- AuCuBr$_{6}$ (P3): DFT-LDA (remark: doubtful: it includes the strain energy of another functional's geometry) energy relative to the R-3 order 4.162 meV/atom